Simulation summary

Y6CP2 (P21/c) | DFT (r2SCAN) | volume of the unit cell (18 atoms) 432.7 Å³
tetragonal Hg2AgAsI2 (No. 122) | r2SCAN+D4 | unit cell volume 790.8 Å³ | number of atoms in the cell 24